Calculated properties

| crystal | symmetry | case | theory | remark | result |
|---|---|---|---|---|---|
| monoclinic hafnium oxide | P21/c, no. 14 | hafnium–oxygen divacancy (V_Hf–V_O) | r²SCAN | - | lowest energy found relative to the nearest-neighbour configuration for defects 4.98 Å apart in charge state -2 1.79 eV |
| GaAs (gallium arsenide) | - | magnesium–nitrogen complex (Mg_Ga–N_As) | r²SCAN | - | lowest energy found relative to the nearest-neighbour configuration for defects 4.7 Å apart in charge state -1 0.90 eV |
| CuAu-type In0.5Ga0.5As | - | beryllium–silicon complex (Be_Ga–Si_Ga), an ordered alloy | r²SCAN | Be_Ga–Si_Ga(0) can rearrange into a lower defect | lowest energy found relative to the nearest-neighbour configuration for defects 5.87 Å apart in charge state 0 0.05 eV; lowest energy found relative to the nearest-neighbour configuration for defects 5.92 Å apart in charge state 0 0.05 eV |
| zinc-blende InP | F-43m | Cd on In's site next to P on In's site | r²SCAN | - | lowest energy found relative to the nearest-neighbour configuration for defects 5.91 Å apart in charge state +1 0.22 eV |